First-principles data

Compound; Symmetry; Functional; Remark; Result
Ta5Sn; Cmmm; r2SCAN; -; "unit cell volume (Z = 2) 221.0 Å³; volume per atom 18.42 Å³"
cubic B1 N3 Zr4; Pm-3m, #221; PBEsol; -; "volume of the conventional unit cell 98.66 Å³; number of formula units Z 1"
Ca2PbO4; Pbam; r2SCAN+D3(BJ); -; unit-cell volume (14 atoms) 192.4 Å³
trigonal Cd1 Cs1 Li1 S2; P3m1, #156; LDA; -; unit cell volume (5 atoms) 121.0 Å³
cubic Am1 Ba2 O6 Pd1; Fm-3m, #225; r2SCAN; -; "volume of the conventional unit cell 585.6 Å³; number of atoms in the cell 40; volume per atom 14.64 Å³"
Ba7Cu8ZnSi16O48; P1; HSE06; -; "unit cell volume 1105 Å³; number of atoms in the cell 80"
tetragonal Hf1 O8 Si1 Ti1 Zr1; I-4m2, #119; CHGNet 0.3.0 (machine-learned potential); -; unit cell volume (24 atoms) 283.5 Å³
orthorhombic Co1 O3 Y1; Pnma, #62; r2SCAN+U; -; conventional cell volume (20 atoms) 205.0 Å³
hexagonal Al3 Li1; P63/mmc, #194; revPBE; -; volume of the unit cell (8 atoms) 132.4 Å³
tetragonal Cs1 Na2 Nb1 O4; I-42m, #121; LDA; -; cell volume (Z = 2) 268.5 Å³
tetragonal Ba1 O6 Pb1 Ta2; P4/mmm, #123; r2SCAN; -; unit cell volume (Z = 1) 135.6 Å³
monoclinic Ge1 Ni2 Pd1 Pt1 Si3; Pm, #6; MACE-MPA-0 (machine-learned potential); -; "unit-cell volume 111.1 Å³; number of atoms in the cell 8"
Li4C2PN3; Amm2; PET-OMat-S (machine-learned potential); -; "unit-cell volume 294.6 Å³; number of atoms in the cell 20"
hexagonal SrNiO3; P63/mmc; r2SCAN; -; "cell volume V 118.6 Å³; number of atoms in the cell 10"
RbAuSeSO8; P1; mBEEF; -; "unit cell volume 191.9 Å³; number of atoms in the cell 12"
L11 NiCu; R-3m, #166; WC; -; "volume of the unit cell (hexagonal axes, 6 atoms) 64.64 Å³; volume per atom 10.77 Å³"
rhombohedral F4 N1 Sm1 Th1; R-3m, #166; PBEsol; -; unit-cell volume (hexagonal axes, 42 atoms) 567.0 Å³
LaAuO2; P2/c; r2SCAN; -; unit-cell volume (8 atoms) 145.9 Å³
L12 Hf3Al; -; PBE; -; cell volume V (Z = 1) 81.64 Å³
monoclinic Cd8 S6 Se1 Te1; Pm, #6; vdW-DF3-opt1; -; "unit cell volume 425.1 Å³; number of atoms in the cell 16"
La2S2Se; P-3m1; PBE+D3(BJ); -; "unit cell volume (Z = 1) 185.0 Å³; volume per atom 37.01 Å³"
monoclinic Al1 Mo3 O14 Sr6; C2, #5; r2SCAN+U; -; unit-cell volume (48 atoms) 635.0 Å³
trigonal In4 N1 P2 Sb1; P3m1, #156; PBEsol; -; volume of the unit cell (Z = 1) 197.7 Å³
cubic Co1 Mo1; Pm-3m, #221; LDA; doubtful; "unit cell volume (2 atoms) 25.16 Å³; volume per atom 12.58 Å³"